Calculated properties

| formula | space group | system | method | result |
|---|---|---|---|---|
| MgTi₂TaO₆ | R3 | - | PBEsol+DMFT | γel 21.81 mJ/(mol K²) |
| SrBe₄ZrO₇ | P6₃mc | - | r2SCAN, quasi-harmonic to first order, at constant pressure, with the electrons' part, if any | heat capacity at constant pressure at room temperature (r2SCAN) 209 J/(mol K) |
| Ca₂Au₃GaGe₄ | P4̄m2 | - | r2SCAN | energy above the ground-state hull 76 meV/atom; atomization energy per atom 3.72 eV/atom; total DOS at the Fermi energy 0.22 per eV per atom; band value of the electronic specific heat coefficient 5.2 mJ/(mol K²); density 8.44 g/cm^3; formation energy per atom including spin-orbit coupling -0.458 eV/atom |
| ordered BaHf₀.₅Zr₀.₅N₂ | P4mm | - | r2SCAN | phonon entropy Sph(50 K) 12.0 J/(mol K); phonon entropy Sph(100 K) 35.6 J/(mol K); phonon entropy Sph(200 K) 75.6 J/(mol K); phonon entropy Sph(298 K) 106.0 J/(mol K); phonon entropy Sph(600 K) 168.4 J/(mol K); phonon entropy Sph(1000 K) 217.2 J/(mol K) |
| Pt2IrO6 | C2/m | - | r2SCAN+rVV10 | phonon entropy Sph(50 K) 12.6 J/(mol K); phonon entropy Sph(100 K) 37.8 J/(mol K); phonon entropy Sph(200 K) 93.6 J/(mol K); phonon entropy Sph(298 K) 148.5 J/(mol K); phonon entropy Sph(600 K) 277.2 J/(mol K); phonon entropy Sph(1000 K) 385.2 J/(mol K) |
| PtPd | P6̄m2 | - | PET-OMAD-S (machine-learned potential) | S at 298.15 K 78.16 J/(mol K) |
| Y₇AgS₅ | Cmcm | - | r2SCAN | energy above the ground-state hull 2 meV/atom; atomization energy per atom 5.39 eV/atom; total DOS at the Fermi energy 0.52 per eV per atom; band value of the electronic specific heat coefficient 16.0 mJ/(mol K²); density 4.97 g/cm^3 |
| C15 ZrNi₂ | - | - | PBEsol+DMFT | γel 8.898 mJ/(mol K²) |
| VNi5P | P4/mmm | - | PBEsol+DMFT | γel 41.587 mJ/(mol K²) |
| Ba2LaRh9 | R-3m | - | r2SCAN | atomization energy per atom 4.98 eV/atom; total DOS at the Fermi energy 0.92 per eV per atom; band value of the electronic specific heat coefficient 25.9 mJ/(mol K²); density 9.82 g/cm^3 |
| Ti₃Cu₄ | I4/mmm | -2.4% uniaxial strain along [001], other dimensions held | PBEsol+DMFT | γel 15.113 mJ/(mol K²) |
| HfFeRhAl | - | slab model of the (110) surface, about 9 Å thick, with Ga for the outermost Al | PBEsol+DMFT | γel 11.600 mJ/(mol K²) |
| AlCrV₂O₆ | R3 | - | r2SCAN+U | phonon entropy Sph(50 K) 3 J/(mol K); phonon entropy Sph(100 K) 19 J/(mol K); phonon entropy Sph(200 K) 78 J/(mol K); phonon entropy Sph(298 K) 140 J/(mol K); phonon entropy Sph(600 K) 284 J/(mol K); phonon entropy Sph(1000 K) 405 J/(mol K) |
| Rb₂CaCd₂O₄ | C2/m | - | r2SCAN | phonon entropy Sph(50 K) 34.2 J/(mol K); phonon entropy Sph(100 K) 97.2 J/(mol K); phonon entropy Sph(200 K) 200.7 J/(mol K); phonon entropy Sph(298 K) 276.3 J/(mol K); phonon entropy Sph(600 K) 423.9 J/(mol K); phonon entropy Sph(1000 K) 535.5 J/(mol K) |
| AgAsSeO₆ | P312 | - | r2SCAN | heat capacity at 50 K and constant volume 29.7 J/(mol K); heat capacity at 100 K and constant volume 61.2 J/(mol K); heat capacity at 200 K and constant volume 119.7 J/(mol K); heat capacity at 298 K and constant volume 159.3 J/(mol K); heat capacity at 600 K and constant volume 203.4 J/(mol K); heat capacity at 1000 K and constant volume 216.9 J/(mol K) |
| ScGe3 | Cmcm | - | r2SCAN | energy above the ground-state hull 63 meV/atom; atomization energy per atom 4.30 eV/atom; total DOS at the Fermi energy 0.31 per eV per atom; band value of the electronic specific heat coefficient 2.96 mJ/(mol K²); density 5.91 g/cm^3 |